Calculated properties

AuBaLaTe3 [Cmcm] by DFT (PBEsol) => cell volume V (24 atoms) 778.5 Å³